Calculated properties

Within DFT-r2SCAN, SrIn2Ga2 in I4/mmm is found to have an E_above_hull of 3 meV/atom, a cohesive energy (E_coh) of 2.89 eV per atom, a total density of states (TDOS) at E_F of 0.20 per eV per atom, a γ_band of 2.35 mJ/(mol K²) and a crystallographic density D_x of 6.15 g/cc.

Within PBEsol+DMFT, Y3CoZn2 in P4/mmm (pressure: 1 GPa) is found to have an electronic specific-heat coefficient γ of 18.246 mJ/(mol K²).

Within PBEsol+DMFT, Ti3IrCo2 in P4/mmm is found to have an electronic specific-heat coefficient γ of 24.762 mJ/(mol K²).

Within DFT-r2SCAN, TiFeCo2 in Fm-3m is found to have an E_above_hull of 7 meV/atom, a cohesive energy (E_coh) of 5.01 eV per atom, a total density of states (TDOS) at E_F of 0.46 per eV per atom, a γ_band of 4.36 mJ/(mol K²) and a crystallographic density D_x of 7.46 g/cc.

Experimentally, Zn3(PO4)2 (phase not stated) has a standard entropy of 237 J/(mol K) (298 K). Within DFT-r2SCAN, gamma-Zn3(PO4)2 is found to have a phonon contribution to the entropy (T = 50 K) of 21 J/(mol K), a phonon contribution to the entropy (T = 100 K) of 70 J/(mol K), a phonon contribution to the entropy (T = 200 K) of 165 J/(mol K), a phonon contribution to the entropy (T = 298 K) of 244 J/(mol K), a phonon contribution to the entropy (T = 600 K) of 422 J/(mol K) and a phonon contribution to the entropy (T = 1000 K) of 575 J/(mol K).

Within DFT-r2SCAN, Ni12GaGe3 in P4/mmm is found to have an E_above_hull of 0.0 meV/atom, a cohesive energy (E_coh) of 4.65 eV per atom, a total density of states (TDOS) at E_F of 0.55 per eV per atom, a γ_band of 20.6 mJ/(mol K²) and a crystallographic density D_x of 9.33 g/cc.

Within DFT-r2SCAN, Mg3NiAl3Ge2 in P-62m is found to have an E_above_hull of 67 meV/atom, a cohesive energy (E_coh) of 3.44 eV per atom, a total density of states (TDOS) at E_F of 0.17 per eV per atom, a γ_band of 3.60 mJ/(mol K²) and a crystallographic density D_x of 3.93 g/cc.

SrZnAsO in P-3m1 was studied in DFT-r2SCAN, where its phonon contribution to the entropy (T = 50 K) equals 10.8 J/(mol K), its phonon contribution to the entropy (T = 100 K) equals 38.0 J/(mol K), its phonon contribution to the entropy (T = 200 K) equals 86.0 J/(mol K), its phonon contribution to the entropy (T = 298 K) equals 120.8 J/(mol K), its phonon contribution to the entropy (T = 600 K) equals 187.2 J/(mol K) and its phonon contribution to the entropy (T = 1000 K) equals 237.2 J/(mol K).

Al3InP2As2 in Pmm2 was studied in PET-OMAD-S (machine-learned potential), where its min. optical phonon freq. at Γ (imag. as negative) equals 59.17 cm^-1, its mean linear thermal expansivity at 300 K equals 3.169 ppm/K, its Grüneisen parameter at 300 K equals 0.421, its C_p at 300 K equals 175.76 J/(mol K) and its S_298.15 equals 222.32 J/(mol K).

Within DFT-r2SCAN, Eu2PdZn in Pmc21 is found to have an E_above_hull of 0.0 meV/atom, a cohesive energy (E_coh) of 3.01 eV per atom, a total density of states (TDOS) at E_F of 0.64 per eV per atom, a γ_band of 6.00 mJ/(mol K²) and a crystallographic density D_x of 7.51 g/cc.

Sc2Mo4Co3C3 in C2/c was studied in DFT-r2SCAN, where its E_above_hull equals 87 meV/atom, its cohesive energy (E_coh) equals 5.85 eV per atom, its total density of states (TDOS) at E_F equals 0.41 per eV per atom, its γ_band equals 11.5 mJ/(mol K²) and its crystallographic density D_x equals 7.26 g/cc.

Within r2SCAN+rVV10, AgMgZn2Se4 in I-42m is found to have a C_V at 50 K of 75.2 J/(mol K), a C_V at 100 K of 135.2 J/(mol K), a C_V at 200 K of 178.4 J/(mol K), a C_V at 298 K of 189.6 J/(mol K), a C_V at 600 K of 196.8 J/(mol K) and a C_V at 1000 K of 198.4 J/(mol K).